First-principles data

Formula  Theory  Lattice thermal conductivity in r2SCAN at 300 K in the worst direction [W/(m K)]  Ratio of the lattice thermal conductivity in r2SCAN at 300 K in the best direction to that in the worst  Mean width of the phonons, as a share of their frequency, at 300 K by the Boltzmann equation in r2SCAN [%]  Lattice thermal conductivity in its best direction at 300 K by the Boltzmann equation in r2SCAN [W/(m K)]  Free path beyond which half of the heat is carried at 300 K by the Boltzmann equation in r2SCAN [nm]  Mean lattice thermal conductivity with one isotope of each element at 300 K by the Boltzmann equation in r2SCAN [W/(m K)]
O3-NaCoO₂  r2SCAN+U  16.09  3.3  0.8  52.96  50.4  40.70